Zr<sub>3</sub>Ni<sub>2</sub>RhGa<sub>3</sub> (space group P-62m) was studied in r2SCAN, where its volume of the unit cell equals 144.5 Å³ and its number of atoms in the cell equals 9.

Within r2SCAN+rVV10, La<sub>2</sub>SbS (space group P-3m1) is found to have a volume of the unit cell of 357.2 Å³ and a number of atoms in the cell of 12.

LuYV2O8 (space group I-4m2) was studied in r2SCAN, where its volume of the unit cell (24 atoms) equals 312.7 Å³.

LaZr<sub>2</sub>Co<sub>2</sub> (space group I4/mmm) was studied in r2SCAN, where its volume of the unit cell (Z = 2) equals 203.8 Å³.